DFT results

| Formula | Symmetry | Method | Result |
|---|---|---|---|
| TlCrPuO₆ | P3̄1c, #163 | r2SCAN+U | field gradient Vzz (O) -6.26 ×10²¹ V/m²; field gradient's asymmetry (O) 0.53; quadrupole coupling size (O) 3.88 MHz; highest NQR line (O) 1.11 MHz |
| Ni₅Te | P6̄2m, #189 | r2SCAN meta-GGA | field gradient Vzz (Te) 1.74 ×10²¹ V/m²; field gradient's asymmetry (Te) 0.00 |
| TiB | Pnma, #62 | r2SCAN meta-GGA | field gradient Vzz (Ti) 2.27 ×10²¹ V/m²; field gradient's asymmetry (Ti) 0.26; quadrupole coupling size (Ti) 13.5 MHz; highest NQR line (Ti) 2.88 MHz; field gradient Vzz (B) -0.17 ×10²¹ V/m²; field gradient's asymmetry (B) 0.65 |
| Pt₂SnSi | Pmmn, #59 | r2SCAN meta-GGA | field gradient Vzz (Sn) 6.18 ×10²¹ V/m²; field gradient's asymmetry (Sn) 0.75; field gradient Vzz (Si) -0.66 ×10²¹ V/m² |
| Y₆RuTe₂ | P6̄2m, #189 | r2SCAN+rVV10 | field gradient Vzz (Ru) 9.21 ×10²¹ V/m²; field gradient's asymmetry (Ru) 0.00; quadrupole coupling size (Ru) 102 MHz; highest NQR line (Ru) 30.7 MHz; field gradient Vzz (Te) -7.69 ×10²¹ V/m²; field gradient's asymmetry (Te) 0.00 |
| Rh2Pd3Pt2 | P-1 | r2SCAN meta-GGA | field gradient Vzz (Rh) -0.93 ×10²¹ V/m²; field gradient's asymmetry (Rh) 0.62 |
| Ti2I5Br | Amm2 | r2SCAN+U+rVV10 | field gradient Vzz (Ti) -7.41 ×10²¹ V/m²; field gradient's asymmetry (Ti) 0.86; quadrupole coupling size (Ti) 44.3 MHz; highest NQR line (Ti) 8.73 MHz; field gradient Vzz (Br) -16.8 ×10²¹ V/m²; field gradient's asymmetry (Br) 0.29 |
| V₁₂CrSn₃ | Pmmm, #47 | r2SCAN meta-GGA | field gradient Vzz (Cr) -0.66 ×10²¹ V/m²; field gradient's asymmetry (Cr) 0.90; quadrupole coupling size (Cr) 2.40 MHz; highest NQR line (Cr) 1.36 MHz |
| BaMg2InSn | P4/nmm | r2SCAN meta-GGA | field gradient Vzz (Ba) 4.22 ×10²¹ V/m²; field gradient's asymmetry (Ba) 0.00; quadrupole coupling size (Ba) 24.1 MHz; highest NQR line (Ba) 12.0 MHz; field gradient Vzz (In) -14.3 ×10²¹ V/m²; field gradient's asymmetry (In) 0.00 |
| La₂Cu | Cmcm, #63 | r2SCAN meta-GGA | field gradient Vzz (Cu) -2.10 ×10²¹ V/m²; field gradient's asymmetry (Cu) 0.12; quadrupole coupling size (Cu) 11.2 MHz; highest NQR line (Cu) 5.60 MHz |
| AcOF | R3̄m, #166 | r2SCAN meta-GGA | field gradient Vzz (F) 0.49 ×10²¹ V/m²; field gradient's asymmetry (F) 0.00 |
| La₃Co₂Zn₃ | Cmcm, #63 | r2SCAN meta-GGA | field gradient Vzz (Co) 2.72 ×10²¹ V/m²; field gradient's asymmetry (Co) 0.99; quadrupole coupling size (Co) 27.6 MHz; highest NQR line (Co) 5.29 MHz |
| La₂Pd₃CuAs₄ | P4̄m2, #115 | r2SCAN meta-GGA | field gradient Vzz (La) 0.99 ×10²¹ V/m²; field gradient's asymmetry (La) 0.85; quadrupole coupling size (La) 4.95 MHz; highest NQR line (La) 0.978 MHz; field gradient Vzz (Cu) 0.54 ×10²¹ V/m²; field gradient's asymmetry (Cu) 0.00 |
| Sc₂ZnAs | Amm2, #38 | r2SCAN meta-GGA | field gradient Vzz (Zn) 3.49 ×10²¹ V/m²; field gradient's asymmetry (Zn) 0.63; quadrupole coupling size (Zn) 10.3 MHz; highest NQR line (Zn) 2.90 MHz; field gradient Vzz (As) -5.24 ×10²¹ V/m²; field gradient's asymmetry (As) 0.76 |
| AgPaSe₃ | C2/m, #12 | r2SCAN+rVV10 | field gradient Vzz (Ag) 4.75 ×10²¹ V/m²; field gradient's asymmetry (Ag) 0.41; field gradient Vzz (Pa) 20.5 ×10²¹ V/m²; field gradient's asymmetry (Pa) 0.48 |
| BaCu₂InSe₄ | I4̄2m, #121 | r2SCAN+rVV10 | field gradient Vzz (Se) -25.2 ×10²¹ V/m²; field gradient's asymmetry (Se) 0.08 |
| ZrCr5P3 | P21/m | r2SCAN meta-GGA | field gradient Vzz (Zr) -4.14 ×10²¹ V/m²; field gradient's asymmetry (Zr) 0.01; quadrupole coupling size (Zr) 17.6 MHz; highest NQR line (Zr) 5.28 MHz |
| TiGaSb | P4/nmm, #129 | r2SCAN meta-GGA | field gradient Vzz (Ti) 0.44 ×10²¹ V/m²; field gradient's asymmetry (Ti) 0.00; quadrupole coupling size (Ti) 2.60 MHz; highest NQR line (Ti) 0.558 MHz; field gradient Vzz (Ga) -1.07 ×10²¹ V/m²; field gradient's asymmetry (Ga) 0.00 |
| V4Ru4Pt5 | I4/m | r2SCAN meta-GGA | field gradient Vzz (V) -0.70 ×10²¹ V/m²; field gradient's asymmetry (V) 0.58; quadrupole coupling size (V) 0.886 MHz; highest NQR line (V) 0.183 MHz; field gradient Vzz (Ru) 2.38 ×10²¹ V/m²; field gradient's asymmetry (Ru) 0.69 |
| Ra4CaSe5 | R-3m | r2SCAN+rVV10 | field gradient Vzz (Ca) 1.22 ×10²¹ V/m²; field gradient's asymmetry (Ca) 0.00; quadrupole coupling size (Ca) 1.21 MHz; highest NQR line (Ca) 0.258 MHz |
| SrPt2Al | Pnma | r2SCAN meta-GGA | field gradient Vzz (Sr) -1.88 ×10²¹ V/m²; field gradient's asymmetry (Sr) 0.71; quadrupole coupling size (Sr) 13.9 MHz; highest NQR line (Sr) 2.22 MHz; field gradient Vzz (Al) 1.41 ×10²¹ V/m²; field gradient's asymmetry (Al) 0.40 |
| Ag3GeBr2F6 | C2/m | r2SCAN meta-GGA | field gradient Vzz (Ge) -2.23 ×10²¹ V/m²; field gradient's asymmetry (Ge) 0.59; quadrupole coupling size (Ge) 10.6 MHz; highest NQR line (Ge) 1.71 MHz; field gradient Vzz (Br) 22.5 ×10²¹ V/m²; field gradient's asymmetry (Br) 0.21 |
| Cm₂SiO₄(CO₃) | P1̄, #2 | r2SCAN meta-GGA | field gradient Vzz (Si) 1.51 ×10²¹ V/m²; field gradient's asymmetry (Si) 0.74; field gradient Vzz (C) 3.05 ×10²¹ V/m²; field gradient's asymmetry (C) 0.11 |
| WFeAl | I4mm, #107 | r2SCAN meta-GGA | field gradient Vzz (W) 11.5 ×10²¹ V/m²; field gradient's asymmetry (W) 0.07; field gradient Vzz (Fe) -0.35 ×10²¹ V/m²; field gradient's asymmetry (Fe) 0.31; field gradient Vzz (Al) -0.74 ×10²¹ V/m²; field gradient's asymmetry (Al) 0.01 |
| ZrPt₇ | I4/mmm, #139 | r2SCAN meta-GGA | field gradient Vzz (Zr) -1.83 ×10²¹ V/m²; field gradient's asymmetry (Zr) 0.00; quadrupole coupling size (Zr) 7.80 MHz; highest NQR line (Zr) 2.34 MHz |
| Cu4SiP10 | R3m | r2SCAN meta-GGA | field gradient Vzz (Si) -2.26 ×10²¹ V/m²; field gradient's asymmetry (Si) 0.00 |
| Bi2Ta3Se6 | P63/mcm | r2SCAN+rVV10 | field gradient Vzz (Bi) 64.5 ×10²¹ V/m²; field gradient's asymmetry (Bi) 0.00; quadrupole coupling size (Bi) 659 MHz; highest NQR line (Bi) 110 MHz; field gradient Vzz (Ta) -12.1 ×10²¹ V/m²; field gradient's asymmetry (Ta) 0.25 |
| CsRb3In2I6 | C2/m | r2SCAN+rVV10 | field gradient Vzz (Cs) -1.94 ×10²¹ V/m²; field gradient's asymmetry (Cs) 0.16; quadrupole coupling size (Cs) 0.161 MHz; highest NQR line (Cs) 0.034 MHz; field gradient Vzz (In) -0.56 ×10²¹ V/m²; field gradient's asymmetry (In) 0.76 |
| Cu₃InCr₈S₁₆ | R3m, #160 | r2SCAN meta-GGA | field gradient Vzz (In) -0.16 ×10²¹ V/m²; field gradient's asymmetry (In) 0.00; quadrupole coupling size (In) 2.99 MHz; highest NQR line (In) 0.499 MHz |
| MgIr₂Ga | P4/mmm, #123 | r2SCAN meta-GGA | field gradient Vzz (Mg) 0.49 ×10²¹ V/m²; field gradient's asymmetry (Mg) 0.00; quadrupole coupling size (Mg) 2.34 MHz; highest NQR line (Mg) 0.701 MHz; field gradient Vzz (Ga) -1.72 ×10²¹ V/m²; field gradient's asymmetry (Ga) 0.00 |
| BaAu₂GaAl | P4/nmm, #129 | r2SCAN meta-GGA | field gradient Vzz (Ba) 2.54 ×10²¹ V/m²; field gradient's asymmetry (Ba) 0.00; quadrupole coupling size (Ba) 14.5 MHz; highest NQR line (Ba) 7.25 MHz; field gradient Vzz (Ga) -2.20 ×10²¹ V/m²; field gradient's asymmetry (Ga) 0.00 |
| TaMoSe₂S₂ | P6̄m2, #187 | r2SCAN+rVV10 | field gradient Vzz (Ta) -15.9 ×10²¹ V/m²; field gradient's asymmetry (Ta) 0.00; quadrupole coupling size (Ta) 1221 MHz; highest NQR line (Ta) 262 MHz; field gradient Vzz (Mo) -7.08 ×10²¹ V/m²; field gradient's asymmetry (Mo) 0.00 |